DFT results

Crystal	Space group	Case	Theory	Result
RuIr3Se8	R-3	-	PBEsol+DMFT	largest lasting moment of a d shell in the paramagnet 0.117 μB; largest instantaneous moment of a d shell 1.350 μB; mass enhancement of the quasiparticles 1.020
V4CuTe8	F-43m	(001) surface, 16.1 Å film	PBEsol+DMFT	largest lasting moment of a d shell in the paramagnet 1.861 μB; largest instantaneous moment of a d shell 2.482 μB
CuAsSe4	C2/m	-	PBEsol+DMFT	largest lasting moment of a d shell in the paramagnet 0.012 μB; largest instantaneous moment of a d shell 0.473 μB; mass enhancement of the quasiparticles 1.004
NbScP	Pnma	(001) surface, 12.3 Å slab	PBEsol+DMFT	largest lasting moment of a d shell in the paramagnet 0.161 μB; largest instantaneous moment of a d shell 1.755 μB; mass enhancement of the quasiparticles 1.056
Al2Mo2C	P6_3/mmc	-	PBEsol+DMFT	largest lasting moment of a d shell in the paramagnet 0.090 μB; largest instantaneous moment of a d shell 1.734 μB; mass enhancement of the quasiparticles 1.091
MnRu4Pb3	I4/mmm	+0.8% biaxial strain in the (001) plane	PBEsol+DMFT	largest lasting moment of a d shell in the paramagnet 3.888 μB; largest instantaneous moment of a d shell 4.006 μB
rosiaite-type manganese(II) antimonate	-	(11-20) surface, 7.8 Å slab	PBEsol+DMFT	largest lasting moment of a d shell in the paramagnet 4.860 μB; largest instantaneous moment of a d shell 4.874 μB
RuSi (ruthenium monosilicide)	C2/m	-	PBEsol+DMFT	largest lasting moment of a d shell in the paramagnet 0.160 μB; largest instantaneous moment of a d shell 1.490 μB; mass enhancement of the quasiparticles 1.193